| Formula | Symmetry | Case | Theory | Result |
|---|---|---|---|---|
| N2S3O2 | C2/c | interstitial H | r²SCAN+rVV10, against HSE06's band edges | deepest defect level measured from the nearest band edge 0.54 eV; donor transition level below the conduction band minimum 1.60 eV; acceptor energy level EA measured from the top of the valence band 2.05 eV; formation energy of interstitial H⁺ with the Fermi level at the valence band maximum 0.27 eV |
| hexagonal Al4SiC4 | P6_3mc | Zn_i defect | r²SCAN, against HSE06's band edges | deepest defect level measured from the nearest band edge 0.78 eV |
| orthorhombic ordered MgGe0.5Si0.5N2 | Pmn2_1 | Al_i defect | r²SCAN, against HSE06's band edges | deepest defect level measured from the nearest band edge 1.86 eV |